Q: What does r2SCAN+rVV10 give for Cs2RbIrBr6 (cesium rubidium iridium bromide) (space group Fm-3m)?
A: The EFG V_zz (Cs) is 0.00 ×10²¹ V/m², the EFG V_zz (Rb) is 0.00 ×10²¹ V/m², the EFG V_zz (Ir) is 0.00 ×10²¹ V/m², the EFG V_zz (Br) is 38.6 ×10²¹ V/m², the bromine electric field gradient (EFG) asymmetry parameter is 0.00 and the Br NQCC (absolute value) is 288 MHz.

Q: What does PBEsol+DMFT at 600 K with a fixed double counting, paramagnetic give for intermetallic Ti5Mn3Co2 (space group R-3m) (double counting: fixed, bands: pbesol, kelvin: 600)?
A: The gap in the paramagnetic DMFT spectral function is 0.0 eV, the DMFT mass renormalization is 1.28, the Sommerfeld parameter γ per f.u. in dynamical mean-field theory (DMFT) is 15.1 mJ/(mol K²), the long-time local moment from DMFT is 0.23 μ_B and the largest equal-time local moment along one axis in DMFT is 1.83 μ_B.

Task: estimate the r2SCAN+rVV10+SOC result for Cu2Te (copper telluride) (space group C2/m).
Answer: D(E) averaged from about 0.2 eV below to about 0.2 eV above E_F 0.225 states/eV per atom

Task: estimate the r²SCAN result for Ac2AgIrO8 (actinium silver iridium oxide) (space group P-1).
Answer: ω_p 0.26 eV, v_F,rms 0.88 ×10⁵ m/s, resistivity–mean free path product (ρλ) 740 ×10⁻¹⁶ Ω m², ω_p,min 0.16 eV, largest principal plasma frequency 0.34 eV and ρλ product along the best axis 412 ×10⁻¹⁶ Ω m²

Task: estimate the r2SCAN+rVV10 result for C7H6ClN5Zn (space group Cc).
Answer: shear elastic modulus 5.7 GPa, Young modulus 15.4 GPa, Poisson ratio (ν) 0.35, mass density 1.89 g/cm3, K 16.0 GPa and universal anisotropic index 3.1

Task: estimate the r²SCAN result for cubic Zr3N4.
Answer: B/G 1.77, longitudinal wave velocity 6.95 km s⁻¹, shear sound velocity 3.95 km s⁻¹, average acoustic velocity 4.39 km s⁻¹, Debye temp. 586 K and κ_min 1.7 W/mK

Q: What does r2SCAN+U give for Ti2TaO6 (titanium tantalum oxide) (space group C2/m) (remark: not an altermagnet)?
A: The spin polarisation of the current along its most favourable direction is 0.00 %, the largest altermagnetic band splitting is 0.00 eV and the average altermagnetic (AM) splitting of opposite-spin bands is 0.000 eV.

Task: estimate the rVV10 result for InAlGa2TeSe3 (space group Cm) (+1.6% biaxial strain in the (100) plane).
Answer: V/N 29 Å³/atom

Task: estimate the r²SCAN result for intermetallic V3Cr2Mn (space group P4/mmm).
Answer: EFG V_zz (Cr) 1.02 ×10²¹ V/m², chromium electric field gradient (EFG) asymmetry parameter 0.00, Cr NQCC (absolute value) 3.69 MHz, position of the highest-frequency peak in the chromium NQR spectrum 1.84 MHz, EFG V_zz (Mn) -1.79 ×10²¹ V/m² and manganese electric field gradient (EFG) asymmetry parameter 0.00

Q: What does r²SCAN give for LaYRhPd (space group F-43m)?
A: The unscreened free-carrier plasma energy ħω_p is 5.23 eV, the lowest plasmon energy is 10.14 eV, the LSPR quality factor −ε′/ε″ (λ = 633 nm) is 0.03, the solar absorptance at zero transmittance is 44 %, the VLT (10 nm film) is 31 % and the interband ε_2 averaged over 800–2500 nm is 21.

Task: estimate the r2SCAN-L result for Al2Co2Ir2FeHf (space group P-4m2).
Answer: D(E) averaged from about 0.4 eV below to about 0.4 eV above E_F 0.404 states/eV per atom, spin polarisation of the electronic states near the Fermi level 3.48 % and max. atomic spin moment m_s 2.998 μ_B

Q: What does r2SCAN + spin-orbit coupling give for NaCuTiS3 (sodium copper titanium sulfide) (space group Pnma) (remark: The undoped crystal's own electrons and holes change the coefficient by 10 μV/K or more up to 10¹⁸ per cm³ at 300 K, up to 10²⁰ at 600 K and up to 10²⁰ at 900 K, and the second set's often at heavier doping and lower temperature too. Those values hang on the gap, and on giving electrons and holes the same relaxation time. r2SCAN usually makes a gap too narrow. HSE06 gives these bands a gap of 0.96 eV)?
A: The intrinsic c-axis thermopower at room temperature is 509 μV K⁻¹, the intrinsic c-axis thermopower at 600 K is 292 μV K⁻¹ and the intrinsic c-axis thermopower at 900 K is 225 μV K⁻¹.

Task: estimate the HSE06 result for the random-alloy phase of Cu2ZnSiSe3S (space group Pmn21).
Answer: theoretical band gap E_g 1.9 eV

Task: estimate the r²SCAN result for Y5NiPb3 (space group P63/mcm).
Answer: density of electronic states at ε_F 0.74 per eV per atom

Q: What does r²SCAN give for Ca2Cu3Si5 (space group Pm)?
A: The ω_max(Γ) without LO-TO splitting is 417 cm-1, the lowest optical phonon frequency is 55 cm-1 and the vibrational frequency of calcium moving in phase with its own copies is 180.7 cm-1.

Q: What does r2SCAN + spin-orbit coupling give for valence-band holes in AuAlTe2 (gold aluminum telluride) (space group Ibam)?
A: The highest power factor normalised by the relaxation time at room temperature is 3.8 ×10¹⁰ W/(m K² s), the highest power factor normalised by the relaxation time at 600 K is 11 ×10¹⁰ W/(m K² s) and the highest power factor normalised by the relaxation time at 900 K is 20 ×10¹⁰ W/(m K² s).

Task: estimate the HSE06+BSE result for Li2PtH6 (lithium platinum hydride) (space group Fm-3m).
Answer: energy of the lowest optically active exciton 4.948 eV and RI at 589 nm (incl. excitons) 2.260

Task: estimate the r²SCAN result for a (120)-oriented surface of LuFe4Si2 (lutetium iron silicide) (space group Pnnm).
Answer: surface energy per unit area 2.1 J/m²

Task: estimate the r²SCAN result for Sr2ZnSbO6 (space group R-3).
Answer: EFG V_zz (O) 9.66 ×10²¹ V/m², oxygen electric field gradient (EFG) asymmetry parameter 0.05, O NQCC (absolute value) 5.98 MHz and position of the highest-frequency peak in the oxygen NQR spectrum 1.79 MHz

Task: estimate the r²SCAN result for CoPdPt2 (space group R-3m).
Answer: heat of formation -0.1 eV atom⁻¹

Task: estimate the PBEsol+DMFT result for the Al_Si defect (next to 6 Cr and 4 Si) in Cr3Si4 (chromium silicide) (space group I4/mmm) (on 1 of 20 sublattice sites).
Answer: largest persistent d-electron local moment in the paramagnet 0.183 μ_B and max. d-shell μ_inst 1.901 μ_B

Task: estimate the r2SCAN+rVV10 result for Ta2AlC(0001) [P63/mmc] grown on PbSe(100) [Fm-3m].
Answer: shortest nearest-neighbour distance across the interface 2.58 Å

Q: What does r2SCAN+rVV10 give for Fr4KBr5 (francium potassium bromide) (space group I4/m)?
A: The formation energy relative to the convex hull is 59 meV/atom, the mass density is 4.72 g/cm3 and the ΔE_f with SOC is -1.931 eV atom⁻¹.

Task: estimate the r2SCAN+rVV10 result for GdSBr (space group P21/c).
Answer: ⟨q_Bader⟩(Gd) 1.97 e, ⟨q_Bader⟩(S) -1.25 e and ⟨q_Bader⟩(Br) -0.72 e